Calculated properties

crystal & symmetry & theory & highest frozen-ion linear electro-optic coefficient [pm/V] \\
\hline
BiCO3F & P-62m, hexagonal & r²SCAN & 0.54 \\
InVO8Se2 & Pm, monoclinic & r²SCAN & 2.77 \\